{"formula": "CAN-AlPO4 (350 K, 2.5 bar)", "xc": "PBE-D3(BJ)", "energy relative to the quartz analog [kJ/mol per T]": 10.4}
{"formula": "FER-type SiO2 at 261 K and 2.1 bar", "xc": "PBE-D3(BJ)", "energy relative to the quartz analog [kJ/mol per T]": 10.3}